At the r²SCAN+rVV10 level, KAgPuCl6 (P-31c) shows a valence-band separation Ev1 − Ev2 within the VBM spin channel of 0.00 eV. According to r²SCAN+U, tetragonal SrNi2V2O8 (I41cd, tetragonal) has a valence-band separation Ev1 − Ev2 within the VBM spin channel of 0.00 eV. At the r²SCAN+U+rVV10 level, rhombohedral Ag2HgMnCl6 (R3, rhombohedral) shows a valence-band separation Ev1 − Ev2 within the VBM spin channel of 0.00 eV. At the r²SCAN level, monoclinic Sr2Ag3US6 (C2/m, monoclinic) shows a valence-band separation Ev1 − Ev2 within the VBM spin channel of 0.02 eV. At the r²SCAN level, cubic AgRuF6 (F-43m, cubic) shows a valence-band separation Ev1 − Ev2 within the VBM spin channel of 0.00 eV. At the r²SCAN+U level, beta-FeMoO4 (C2/m, monoclinic) shows a valence-band separation Ev1 − Ev2 within the VBM spin channel of 0.04 eV. According to r²SCAN+U, triclinic CuFeF5 (P-1, triclinic) has a valence-band separation Ev1 − Ev2 within the VBM spin channel of 0.20 eV. According to r²SCAN+U, CsSrUBr6 (P-31c) has a valence-band separation Ev1 − Ev2 within the VBM spin channel of 0.00 eV and a ΔE to VB top of opposite spin of 2.59 eV. According to r²SCAN+rVV10, triclinic NpBr4Cl2 (P-1, triclinic) has a valence-band separation Ev1 − Ev2 within the VBM spin channel of 0.05 eV. According to r²SCAN+U, monoclinic NbVO4 (C2/m, monoclinic) has a valence-band separation Ev1 − Ev2 within the VBM spin channel of 0.00 eV. At the r²SCAN+U level, BaMgTiF7 (P21/c) shows a valence-band separation Ev1 − Ev2 within the VBM spin channel of 0.00 eV. According to r²SCAN+U, orthorhombic Cs2VF6 (Cmcm, orthorhombic) has a valence-band separation Ev1 − Ev2 within the VBM spin channel of 0.00 eV and a ΔE to VB top of opposite spin of 2.54 eV. According to r²SCAN, cubic GdIrZn4 (F-43m, cubic) has a valence-band separation Ev1 − Ev2 within the VBM spin channel of 0.67 eV. At the r²SCAN+U level, Mg14ZnMnO16 (P4/mmm) shows a valence-band separation Ev1 − Ev2 within the VBM spin channel of 0.12 eV. According to r²SCAN, orthorhombic CaCuO2 (Cmcm, orthorhombic) has a valence-band separation Ev1 − Ev2 within the VBM spin channel of 0.19 eV. According to r²SCAN+U, CoMn2SiO4 (Cm) has a valence-band separation Ev1 − Ev2 within the VBM spin channel of 0.34 eV. According to r²SCAN+U+rVV10, monoclinic CoPuBr6 (C2/m, monoclinic) has a valence-band separation Ev1 − Ev2 within the VBM spin channel of 0.00 eV. At the r²SCAN level, tetragonal Li2CuScO4 (I-4m2, tetragonal) shows a valence-band separation Ev1 − Ev2 within the VBM spin channel of 0.17 eV. According to r²SCAN+U, monoclinic TlAg2CrF8 (P2/m, monoclinic) has a valence-band separation Ev1 − Ev2 within the VBM spin channel of 0.01 eV. According to r²SCAN+rVV10, monoclinic Na2MnHfTe4 (P2/m, monoclinic) has a valence-band separation Ev1 − Ev2 within the VBM spin channel of 0.20 eV. At the r²SCAN+U level, orthorhombic Fe2Mo3O12 shows a valence-band separation Ev1 − Ev2 within the VBM spin channel of 0.00 eV.